Calculated properties

crystal, symmetry, theory, remark, result, experimental value
KSmF4, Pnma, r²SCAN, 4f levels left out, energy above hull 0.0 meV/atom; density 5.05 g/cm³, -
LiCu3Br4, #121, r²SCAN, -, energy above hull 40 meV/atom; cohesive energy 3.00 eV/atom; density 4.64 g/cm³, -
LiCaOCl, P63mc, r²SCAN, -, energy above hull 65 meV/atom; cohesive energy 4.53 eV/atom; density 2.39 g/cm³, -
δ-calcium tellurite, -, r2SCAN+rVV10, -, energy above hull 48 meV/atom; cohesive energy 4.79 eV/atom; density 4.26 g/cm³; formation energy with spin-orbit coupling -2.125 eV/atom, CaTeO3 (phase not stated): formation enthalpy = -1123 kJ/mol
C12H12O7, P-1, r2SCAN+rVV10, -, energy above hull 213 meV/atom; cohesive energy 5.01 eV/atom; density 1.64 g/cm³, -
Os2OBr8, #12, r2SCAN+rVV10, -, energy above hull 42 meV/atom; cohesive energy 3.20 eV/atom; density 5.50 g/cm³; formation energy with spin-orbit coupling -0.302 eV/atom, -
RbGaH2, #62, r²SCAN, -, energy above hull 0.0 meV/atom; cohesive energy 2.37 eV/atom; density 3.29 g/cm³, -
Pa2Br5, #11, r2SCAN+rVV10, -, energy above hull 65 meV/atom; cohesive energy 4.51 eV/atom; density 7.00 g/cm³; formation energy with spin-orbit coupling -1.479 eV/atom, -
BaAl2Te2Se2, Cccm, r2SCAN+rVV10, -, energy above hull 25 meV/atom; cohesive energy 4.14 eV/atom; density 4.46 g/cm³; formation energy with spin-orbit coupling -1.258 eV/atom, -
Cs3BiSb2O6, #164, r²SCAN, -, energy above hull 11 meV/atom; cohesive energy 3.77 eV/atom; density 5.70 g/cm³; formation energy with spin-orbit coupling -1.519 eV/atom, -
LiFeP3O9, P212121, r2SCAN+U, -, energy above hull 0.0 meV/atom; density 3.15 g/cm³, -
MgCr3(SO4)6, #146, r²SCAN, -, energy above hull 7 meV/atom; cohesive energy 4.62 eV/atom; density 2.97 g/cm³, -
C12H18CdN10O10P2, #2, r2SCAN+rVV10, -, energy above hull 193 meV/atom; cohesive energy 4.72 eV/atom; density 2.06 g/cm³, -
CsLi2P, Pmmn, r2SCAN+rVV10, -, energy above hull 0.0 meV/atom; cohesive energy 2.56 eV/atom; density 2.99 g/cm³, -
LiMnPu2O8, #65, r2SCAN+U, -, energy above hull 200 meV/atom; density 7.81 g/cm³, -
Cs3Ca2InCl9, P-3m1, r2SCAN+rVV10, -, energy above hull 62 meV/atom; cohesive energy 3.75 eV/atom; density 3.24 g/cm³, -
RbTlOsCl6, #5, r2SCAN+rVV10, -, energy above hull 95 meV/atom; cohesive energy 3.35 eV/atom; density 4.24 g/cm³; formation energy with spin-orbit coupling -1.156 eV/atom, -
HgGaPaO5, C2/c, r²SCAN, -, energy above hull 92 meV/atom; cohesive energy 5.33 eV/atom; density 7.16 g/cm³; formation energy with spin-orbit coupling -2.358 eV/atom, -
Ce2CuSbS5, Ima2, r²SCAN, -, energy above hull 29 meV/atom; cohesive energy 4.71 eV/atom; density 5.44 g/cm³; formation energy with spin-orbit coupling -1.463 eV/atom, -
MnF4, I41/a, r2SCAN+U, -, energy above hull 0.0 meV/atom; density 3.61 g/cm³, -
dipotassium hexaiodoplatinate (K2PtI6), #128, r2SCAN+rVV10, -, energy above hull 0.0 meV/atom; cohesive energy 2.73 eV/atom; density 5.16 g/cm³; formation energy with spin-orbit coupling -0.859 eV/atom, K2PtI6 (Fm-3m): density = 5.18 g/cm³
Na3Li3Fe2(CO3)2(PO4)2, #1, r2SCAN+U, -, energy above hull 30 meV/atom; density 2.97 g/cm³, -
SnCO3, Pnma, r2SCAN+rVV10, -, energy above hull 174 meV/atom; cohesive energy 5.36 eV/atom; density 4.35 g/cm³; formation energy with spin-orbit coupling -1.407 eV/atom, -
Li4ReO5, P-1, r²SCAN, -, energy above hull 15 meV/atom; cohesive energy 4.90 eV/atom; density 5.57 g/cm³; formation energy with spin-orbit coupling -2.090 eV/atom, -